{"formula": "rhombohedral Mg2FeRuO6", "sg": "R3, No. 146", "xc": "r²SCAN+U and HSE06", "electronic contribution to the dielectric constant": 5.92, "ionic permittivity": 13.8, "index of refraction": 2.43, "Δn": 0.001, "normal-incidence reflectance below the band gap": 0.174, "electronic part of the polarisability (αel) [Å³ per formula unit]": 15.2}
{"formula": "monoclinic NiTaO4", "sg": "P2/c, No. 13", "xc": "r²SCAN+U", "hole effective density of states (Nv) at room temperature [cm^-3]": 1.1e+20, "energy separation to the next valence band of the same spin [eV]": 0.21, "absolute energy difference between the majority- and minority-spin VBMs [eV]": 0.24}
{"formula": "tetragonal ordered Hf0.5Ti0.5Fe", "sg": "P4/mmm, No. 123", "xc": "r²SCAN", "principal component of the electric field gradient at the hafnium site [×10²¹ V/m²]": -1.51, "EFG asymmetry parameter η at the Hf site": 0.00, "magnitude of the Hf quadrupole coupling constant [MHz]": 123, "maximum hafnium nuclear quadrupole resonance (NQR) frequency [MHz]": 26.4, "principal component of the electric field gradient at the titanium site [×10²¹ V/m²]": -0.10, "EFG asymmetry parameter η at the Ti site": 0.00}
{"formula": "orthorhombic YZrZn", "sg": "Cmcm, No. 63", "xc": "r²SCAN", "ε″ (interband, 3 eV)": 14, "ε″ (interband, 5 eV)": 5.7}
{"formula": "V3Fe2Pt3", "sg": "Immm", "xc": "r²SCAN", "D(EF) with spin-orbit interaction [per eV per atom]": 0.66, "cohesive energy with SOC [eV atom⁻¹]": 5.25}
{"formula": "rhombohedral CdGa4As4Se", "sg": "R3m, No. 160", "xc": "r²SCAN", "shear modulus of elasticity [GPa]": 38.3, "E-modulus [GPa]": 96.5, "Poisson ratio (ν)": 0.26, "density [g/cm³]": 5.37, "bulk modulus [GPa]": 67.1, "universal anisotropy index (5G_V/GR + KV/KR − 6)": 0.56}
{"formula": "NiTi2O5", "sg": "Cmcm", "case": "(023) surface", "xc": "r²SCAN+U", "surface formation energy [J m-2]": 0.89}
{"formula": "ZrCo3Ge3", "sg": "R-3m", "xc": "r²SCAN", "remark": "the magnetic order is undecided", "highest magnetic moment on any atom [μB]": 0.20, "volume magnetization μ0M [T]": 0.06, "magnitude of the spin polarisation of the Fermi-level density of states [%]": 24, "E(lowest non-FM order) − E(FM) [meV per magnetic atom]": 1}
{"formula": "tetragonal SrSnCl4", "sg": "I-4m2, No. 119", "xc": "r²SCAN+rVV10", "dNN(Sn–Cl) [Å]": 2.83, "dNN(Sr–Cl) [Å]": 2.85}
{"formula": "A-type yttria", "case": "(0001) in-plane biaxial strain of +0.8%", "xc": "r²SCAN", "softest optical mode frequency at q = 0 (negative if unstable) [cm-1]": 140.7, "average ε∞": 4.118, "directionally averaged long-wavelength refractive index": 2.029, "double refraction (ne − no)": -0.042, "experiment": "unstrained Y2O3 (Ia-3): electronic permittivity = 3.7 (from n squared), refractive index = 1.87 (at 5000 nm)"}
{"formula": "tetragonal LaCuBN", "sg": "P4/nmm, No. 129", "xc": "r²SCAN", "mean atomic volume [A^3/atom]": 13.6}
{"formula": "Li4Be3(AsO4)3Cl", "sg": "P-43n", "xc": "r²SCAN", "rms vibrational amplitude of lithium along a single axis at T = 298 K [Å]": 0.114, "rms vibrational amplitude of beryllium along a single axis at T = 298 K [Å]": 0.082, "rms vibrational amplitude of arsenic along a single axis at T = 298 K [Å]": 0.070, "rms vibrational amplitude of oxygen along a single axis at T = 298 K [Å]": 0.089, "rms vibrational amplitude of chlorine along a single axis at T = 298 K [Å]": 0.123}
{"formula": "cubic RhPd7", "sg": "Fm-3m, No. 225", "xc": "PBEsol", "compression modulus [GPa]": 216}
{"formula": "orthorhombic Fe2CuZn", "sg": "Cmm2, No. 35", "xc": "r²SCAN", "shear modulus of elasticity [GPa]": 55.6, "E-modulus [GPa]": 148, "Poisson ratio (ν)": 0.33, "density [g/cm³]": 8.20, "bulk modulus [GPa]": 148, "universal anisotropy index (5G_V/GR + KV/KR − 6)": 4.9}
{"formula": "orthorhombic TiNiAs", "sg": "Pnma, No. 62", "xc": "r²SCAN", "mean atomic volume [A^3/atom]": 13.6}
{"formula": "Sr3Rh4As4", "sg": "I-43m", "xc": "r²SCAN", "rhodium 4d occupation number per atom": 8.5, "barycentre of the filled part of the Rh 4d band referenced to the Fermi energy [eV]": -2.87, "arsenic 4s occupation number per atom": 1.6, "barycentre of the filled part of the As 4s band referenced to the Fermi energy [eV]": -11.88, "arsenic 4p occupation number per atom": 3.9, "barycentre of the filled part of the As 4p band referenced to the Fermi energy [eV]": -4.04}
{"formula": "zinc-blende InP", "sg": "F-43m", "case": "electrons", "xc": "HSE06 + SOC", "maximum S²σ/τ at room temperature [×10¹⁰ W/(m K² s)]": 1.2, "maximum S²σ/τ at 600 K [×10¹⁰ W/(m K² s)]": 3.2, "maximum S²σ/τ at 900 K [×10¹⁰ W/(m K² s)]": 6.6}
{"formula": "Ba2Mg3Ge", "sg": "R-3m", "xc": "OFR2", "E_f [eV atom⁻¹]": -0.23}
{"formula": "monoclinic Hf2PtAs", "sg": "P21/m, No. 11", "xc": "r²SCAN", "D(EF) with spin-orbit interaction [per eV per atom]": 0.38}
{"formula": "tetragonal Na2LiSbS4", "sg": "I-4, No. 82", "case": "I-4 ordered phase, 33% dissimilar pairs", "xc": "PBEsol", "E_f [eV atom⁻¹]": -0.55}
{"formula": "orthorhombic SrCaCuGe3", "sg": "Fmmm, No. 69", "xc": "r²SCAN", "N_4d(EF) of Sr in states/(eV·Sr atom)": 0.21, "N_3d(EF) of Ca in states/(eV·Ca atom)": 0.12, "N_3d(EF) of Cu in states/(eV·Cu atom)": 0.033, "N_4s(EF) of Ge in states/(eV·Ge atom)": 0.002, "N_4p(EF) of Ge in states/(eV·Ge atom)": 0.13}
{"formula": "Nb5Si3 on Si(001), with segregated Pt", "xc": "r²SCAN", "interfacial energy [J m-2]": 1.08}
{"formula": "tetragonal SrCaGa2N2", "sg": "P4mm, No. 99", "case": "(100) facet, a half layer of SrGaN termination above CaGaN", "xc": "r²SCAN", "outward displacement of the outermost Sr atoms relative to the slab centre [Å]": 0.00, "outward displacement of the outermost Ga atoms relative to the slab centre [Å]": -0.25, "outward displacement of the outermost N atoms relative to the slab centre [Å]": -0.45}
{"formula": "hexagonal ScInS2", "sg": "P63/mmc, No. 194", "xc": "r²SCAN", "average electron effective mass [m_0]": 0.54}